First-principles data

HfTiS6 [Pm]
functional: r2SCAN+rVV10
electrons per atom (filled shells, Hf 5d): 2.8
electrons per atom (filled shells, Ti 3d): 2.7
band centre from the valence band top (filled shells, Ti 3d): -2.46 eV
electrons per atom (filled shells, S 3p): 4.4
band centre from the valence band top (filled shells, S 3p): -3.14 eV

Na10Co4O9 [P-1, No. 2]
functional: r2SCAN+U
electrons per atom (filled shells, Co 3d): 7.2
band centre from the valence band top (filled shells, Co 3d): -3.05 eV
electrons per atom (filled shells, O 2p): 5.3
band centre from the valence band top (filled shells, O 2p): -2.36 eV

Pt5IrSe12 [C2/m, No. 12]
functional: r2SCAN+rVV10
electrons per atom (filled shells, Pt 5d): 8.4
band centre from the Fermi level (filled shells, Pt 5d): -4.08 eV
electrons per atom (filled shells, Ir 5d): 7.7
band centre from the Fermi level (filled shells, Ir 5d): -2.58 eV
electrons per atom (filled shells, Se 4p): 4.3
band centre from the Fermi level (filled shells, Se 4p): -3.57 eV

Sc6Ni2As [Immm, No. 71]
functional: r²SCAN
electrons per atom (filled shells, Sc 3d): 1.9
band centre from the Fermi level (filled shells, Sc 3d): -1.63 eV
electrons per atom (filled shells, Ni 3d): 8.8
band centre from the Fermi level (filled shells, Ni 3d): -2.44 eV
electrons per atom (filled shells, As 4s): 1.6
band centre from the Fermi level (filled shells, As 4s): -11.70 eV

Li4NiPdO6 [C2, No. 5]
functional: r2SCAN+U
electrons per atom (filled shells, Ni 3d): 8.0
band centre from the valence band top (filled shells, Ni 3d): -3.87 eV
electrons per atom (filled shells, Pd 4d): 7.9
band centre from the valence band top (filled shells, Pd 4d): -3.76 eV
electrons per atom (filled shells, O 2p): 5.0
band centre from the valence band top (filled shells, O 2p): -2.76 eV

Zr2Fe3Al [R-3m, No. 166]
functional: r²SCAN
electrons per atom (filled shells, Zr 4d): 3.2
band centre from the Fermi level (filled shells, Zr 4d): -1.90 eV
electrons per atom (filled shells, Fe 3d): 6.7
band centre from the Fermi level (filled shells, Fe 3d): -2.38 eV
electrons per atom (filled shells, Al 3p): 2.6
band centre from the Fermi level (filled shells, Al 3p): -2.90 eV

Mo5As4 [I4/m, No. 87]
functional: r²SCAN
electrons per atom (filled shells, Mo 4d): 5.4
band centre from the Fermi level (filled shells, Mo 4d): -3.06 eV
electrons per atom (filled shells, As 4s): 1.5
band centre from the Fermi level (filled shells, As 4s): -12.00 eV
electrons per atom (filled shells, As 4p): 3.3
band centre from the Fermi level (filled shells, As 4p): -4.34 eV

RbGd(SeO4)2 [C2/m, No. 12]
functional: r²SCAN
electrons per atom (filled shells, Se 4p): 1.4
band centre from the valence band top (filled shells, Se 4p): -5.01 eV
electrons per atom (filled shells, O 2p): 4.9
band centre from the valence band top (filled shells, O 2p): -1.84 eV

Mg3InSn2 [C2/c, No. 15]
functional: r²SCAN
electrons per atom (filled shells, In 5s): 1.5
band centre from the Fermi level (filled shells, In 5s): -5.54 eV
electrons per atom (filled shells, In 5p): 2.6
band centre from the Fermi level (filled shells, In 5p): -3.36 eV
electrons per atom (filled shells, Sn 5s): 1.7
band centre from the Fermi level (filled shells, Sn 5s): -7.16 eV

Mg2In2SeS4 [P-3m1, No. 164]
functional: r2SCAN+rVV10
electrons per atom (filled shells, In 5s): 0.9
band centre from the valence band top (filled shells, In 5s): -7.15 eV
electrons per atom (filled shells, In 5p): 1.5
electrons per atom (filled shells, Se 4p): 5.4
band centre from the valence band top (filled shells, Se 4p): -1.74 eV
electrons per atom (filled shells, S 3p): 4.8

Ca3Pd5Ga6 [Pmmn, No. 59]
functional: r²SCAN
electrons per atom (filled shells, Pd 4d): 9.4
band centre from the Fermi level (filled shells, Pd 4d): -3.40 eV
electrons per atom (filled shells, Ga 4s): 1.3
band centre from the Fermi level (filled shells, Ga 4s): -6.50 eV
electrons per atom (filled shells, Ga 4p): 2.3
band centre from the Fermi level (filled shells, Ga 4p): -2.94 eV

C13H18BrNO [P21]
functional: r2SCAN+rVV10
electrons per atom (filled shells, C 2p): 2.9
band centre from the valence band top (filled shells, C 2p): -4.68 eV
electrons per atom (filled shells, H 1s): 0.7
band centre from the valence band top (filled shells, H 1s): -5.17 eV
electrons per atom (filled shells, O 2p): 4.8
band centre from the valence band top (filled shells, O 2p): -3.19 eV

Ba2Mg15In2 [R-3m, No. 166]
functional: r²SCAN
electrons per atom (filled shells, Ba 5p): 6.0
band centre from the Fermi level (filled shells, Ba 5p): -13.78 eV
electrons per atom (filled shells, In 5s): 1.6
band centre from the Fermi level (filled shells, In 5s): -5.34 eV
electrons per atom (filled shells, In 5p): 3.4
band centre from the Fermi level (filled shells, In 5p): -2.33 eV

Ba8As5F [I-4, No. 82]
functional: r2SCAN+rVV10
electrons per atom (filled shells, Ba 5p): 6.0
band centre from the valence band top (filled shells, Ba 5p): -13.24 eV
electrons per atom (filled shells, As 4s): 1.8
band centre from the valence band top (filled shells, As 4s): -8.80 eV
electrons per atom (filled shells, As 4p): 4.9
band centre from the valence band top (filled shells, As 4p): -0.86 eV

Rb3YAc2Se6 [C2/m, No. 12]
functional: r2SCAN+rVV10
electrons per atom (filled shells, Se 4p): 4.8
band centre from the valence band top (filled shells, Se 4p): -1.05 eV

Na2PtH8 [C2/m, No. 12]
functional: r²SCAN
electrons per atom (filled shells, Pt 5d): 8.8
band centre from the valence band top (filled shells, Pt 5d): -2.03 eV
electrons per atom (filled shells, H 1s): 1.2
band centre from the valence band top (filled shells, H 1s): -2.33 eV

SrCaGa [C2/m]
functional: r²SCAN
electrons per atom (filled shells, Ga 4s): 1.7
band centre from the Fermi level (filled shells, Ga 4s): -5.74 eV
electrons per atom (filled shells, Ga 4p): 3.0
band centre from the Fermi level (filled shells, Ga 4p): -1.30 eV

CeY3Ru3 [R3m]
functional: r²SCAN
electrons per atom (filled shells, Ru 4d): 7.4
band centre from the Fermi level (filled shells, Ru 4d): -2.12 eV

CaSi6N8 [Imm2, No. 44]
functional: r²SCAN
electrons per atom (filled shells, Si 3p): 1.3
band centre from the valence band top (filled shells, Si 3p): -4.83 eV
electrons per atom (filled shells, N 2p): 4.6
band centre from the valence band top (filled shells, N 2p): -3.69 eV

AgBiTeO6 [P-31c, No. 163]
functional: r²SCAN
electrons per atom (filled shells, Ag 4d): 9.8
band centre from the Fermi level (filled shells, Ag 4d): -1.26 eV
electrons per atom (filled shells, Bi 6s): 1.1
band centre from the Fermi level (filled shells, Bi 6s): -10.18 eV
electrons per atom (filled shells, Bi 6p): 1.1
band centre from the Fermi level (filled shells, Bi 6p): -5.30 eV

In5Cl4F3 [C2/m]
functional: r2SCAN+rVV10
electrons per atom (filled shells, F 2p): 5.6
band centre from the valence band top (filled shells, F 2p): -5.22 eV

CaLa2Cu3 [P4/mmm, No. 123]
functional: r²SCAN
electrons per atom (filled shells, La 5d): 2.5
band centre from the Fermi level (filled shells, La 5d): -1.90 eV
electrons per atom (filled shells, La 4f): 0.2
band centre from the Fermi level (filled shells, La 4f): -1.50 eV
electrons per atom (filled shells, Cu 3d): 9.7
band centre from the Fermi level (filled shells, Cu 3d): -2.98 eV

C14H28Cu2O20 [P-1, No. 2]
functional: r2SCAN+rVV10
electrons per atom (filled shells, O 2p): 4.9
band centre from the valence band top (filled shells, O 2p): -4.26 eV

Sr2Pt3AuAs4 [P-4m2]
functional: r²SCAN
electrons per atom (filled shells, As 4p): 3.8
band centre from the Fermi level (filled shells, As 4p): -4.00 eV